Computed values

Formula	Symmetry	Functional	Remark	Result
Al1 As3 Ga1 In3 P2	Pm, no. 6	r2SCAN meta-GGA	-	conventional cell volume 500.7 Å³; number of formula units Z 2
lanthanum scandium gallium oxide (La$_{2}$ScGaO$_{6}$)	C2/m, no. 12	r2SCAN meta-GGA	-	unit cell volume (20 atoms) 250.4 Å³
Zn2PI	R3m	SevenNet-l3i5+D3(BJ) (machine-learned potential)	-	cell volume V (hexagonal axes) 296.5 Å³; number of formula units Z 3
Fe2 Se1 Te1	P4mm, no. 99	rev-vdW-DF2	-	cell volume V 77.41 Å³; number of formula units Z 1
As3 Ga4 N1	P-43m, no. 215	r2SCAN meta-GGA	-	conventional cell volume 155.2 Å³; number of formula units Z 1
barium thulium cobalt oxide (BaTmCo$_{4}$O$_{7}$)	Cc, no. 9	PBE+U	-	unit cell volume (Z = 4) 709.8 Å³
tantalum molybdenum nitride (TaMo$_{3}$N$_{4}$)	P-6m2, no. 187	DFT (PBEsol)	-	unit cell volume (Z = 1) 80.15 Å³; volume per atom 10.02 Å³
Ac2 Cl2 Si1	P-3m1, no. 164	r2SCAN+rVV10	-	volume of the conventional unit cell 156.9 Å³; number of formula units Z 1; volume per atom 31.38 Å³
intermetallic Na$_{2}$MnSn	P6/mmm, no. 191	r2SCAN meta-GGA	-	cell volume V (Z = 1) 143.0 Å³; volume per atom 35.74 Å³
yttrium vanadium oxide (YVO$_{4}$)	Cmcm, no. 63	PET-OMat-S (machine-learned potential)	-	conventional cell volume 373.5 Å³; number of formula units Z 4; volume per atom 15.56 Å³
MoW2	Cmme	DFT (PBEsol)	-	cell volume V 186.9 Å³; number of atoms in the cell 12
IrAsTe	P213	r2SCAN+rVV10	-	volume of the unit cell (Z = 4) 236.6 Å³; volume per atom 19.72 Å³
HfCo3B	Pm-3m	N12-SX	-	volume of the unit cell 55.65 Å³; number of formula units Z 1
Lu4CS3	I4/mmm	PET-OMAD-S (machine-learned potential)	-	cell volume (16 atoms) 288.9 Å³; volume per atom 18.06 Å³
Ag2CdGeTe4	I-4	GAM	-	cell volume V (16 atoms) 572.1 Å³; volume per atom 35.76 Å³
intermetallic Mn$_{3}$MoCo$_{4}$	I4/mmm, no. 139	DFT (PBEsol)	doubtful	unit cell volume 175.6 Å³; number of formula units Z 2
intermetallic BaAu$_{2}$Cd$_{3}$	P6/mmm, no. 191	r2SCAN meta-GGA	-	unit cell volume 148.0 Å³; number of formula units Z 1
barium cobalt fluoride (Ba$_{2}$CoF$_{6}$)	I4/mmm, no. 139	r2SCAN+U	-	cell volume 272.3 Å³; number of atoms in the cell 18; volume per atom 15.13 Å³
As1 C2 Se1 Ti4	P-6m2, no. 187	r2SCAN meta-GGA	-	unit cell volume 106.7 Å³; number of formula units Z 1
magnesium rhodium lead silicide (Mg$_{4}$Rh$_{4}$PbSi$_{3}$)	I4mm, no. 107	DFT (PBEsol)	-	cell volume 411.5 Å³; number of formula units Z 2
wurtzite LiI	-	DFT (PBEsol)	-	unit-cell volume 127.1 Å³; number of atoms in the cell 4
BaCaTi2O6	P4/mmm	rigid-ion Morse (force field)	-	cell volume 121.1 Å³; number of formula units Z 1
calcium lanthanum hafnium oxide (CaLa$_{2}$HfO$_{6}$)	P2$_{1}$/c, no. 14	DFT (PBEsol)	-	cell volume V (20 atoms) 283.6 Å³; volume per atom 14.18 Å³
DyYV2O8	I-4m2, tetragonal	MACE-MPA-0 (machine-learned potential)	-	unit cell volume (24 atoms) 334.2 Å³